Ta₃Fe intermetallic (Pm3̄n, #223) by DFT (r2SCAN) → single-crystal elastic constant C11 389 GPa, single-crystal elastic constant C12 96.4 GPa, single-crystal elastic constant C44 67.2 GPa
YZr₂Al₂ intermetallic (P4/mbm, #127) by DFT (r2SCAN) → small-sphere absorption in water over the 400–700 nm range 17 μm²/μm³, small-sphere absorption in water over the 700–1350 nm range 7.2 μm²/μm³
potassium scandium fluoride (KSc₂F₇) (Cmmm, #65), native F interstitial (Fᵢ) by r2SCAN with HSE06 band edges → E_ZPL (electron capture, initial charge 0) 6.20 eV, Franck-Condon shift dFC for capture of an electron by a center of charge 0 2.69 eV, free-to-bound emission peak (radiative electron capture, initial q = 0) 3.50 eV, full width at half maximum of the emission band at 300 K for electron capture at charge 0 1.03 eV
YIr₃Cu₂ intermetallic (P6/mmm, #191) by DFT (r2SCAN) → ΔEf -0.33 eV atom⁻¹
cesium silver fluoride (Cs₅AgF₆) (C2/m, #12) by hybrid DFT (HSE06) → calculated electronic band gap 4.95 eV
Mn2O3 (R-3) by r2SCAN+U → shear modulus 72 GPa, Young's modulus of elasticity 190 GPa
SrLaGaSnO₆ (Pc, #7) by DFT (r2SCAN) → density 6.76 g/cm³, formation energy with respect to competing phases 24 meV atom⁻¹, cohesive energy Ec 5.59 eV atom⁻¹
ZrSiO₄(100)/Si(111) interface by r2SCAN+rVV10 → shortest nearest-neighbor distance across the interface 1.78 Å
chalcopyrite CuInS2 (I-42d) by DFT (r2SCAN) → Fröhlich effective mass for holes 0.88 m_e, electron Fröhlich mass 0.084 m_e
Sc4Hf3O12 (P1) by DFT (r2SCAN) → Hf–O nearest-neighbor distance 2.03 Å, Sc–O nearest-neighbor distance 2.05 Å
TaCoPd intermetallic (C2/m, #12) by DFT (r2SCAN) → magnitude of the Co spin magnetic moment with spin-orbit coupling 1.54 Bohr magnetons
lithium thallium copper bromide (LiTlCuBr₄) (P1̄, #2) by r2SCAN+U+rVV10 → volume per atom 28.4 Å³/atom
Hf₃Ni₂RhAl₃ intermetallic (P6̄2m, #189) by DFT (r2SCAN) → single-crystal elastic constant C11 243 GPa, single-crystal elastic constant C12 94.3 GPa, single-crystal elastic constant C13 146 GPa, single-crystal elastic constant C33 182 GPa, single-crystal elastic constant C44 106 GPa
titanium gallium carbide (Ti₆Ga₂C) (P4/mmm, #123) by PBEsol+DMFT at 600 K with a fixed double counting, paramagnetic → paramagnetic DMFT band gap 0.0 eV, DMFT mass enhancement 1/Z 1.29, Sommerfeld coefficient γ per formula unit from DMFT 33.0 mJ/(mol K²), DMFT instantaneous local magnetic moment 1.676 Bohr magnetons, DMFT persistent local moment 0.34 Bohr magnetons
LaMoO3 (Pnma), (010) surface by r2SCAN+U (remark: may be polar) → surface energy 1.75 J/m²
silver zinc indium telluride (AgZn₂InTe₄) (I4̄2m, #121), In vacancy (V_In) by hybrid DFT (HSE06) (remark: further charges may be stable) → (-2/-3) thermodynamic transition level above the valence band edge 1.08 eV, (-2/-3) thermodynamic transition level below the conduction band edge 0.45 eV